Computed values

## Bi2Sb2Se3Te3 (Cm)
LDA results
remark: doubtful: it relaxed to a cell whose proportions differ from the given one's by over 8%
volume of the conventional unit cell: 589.9 Å³
number of formula units Z: 2
volume per atom: 29.50 Å³